We ran r2SCAN+rVV10 on NiPd2Co [Pmm2] (remark: another spin order may be lower) and found that its net magnetic moment is 3.36 μB per formula unit.
When TiW3Co8 [P-4m2] is calculated with DFT-PBEsol (remark: another spin order may be lower), the net magnetic moment is 2.52 μB per formula unit.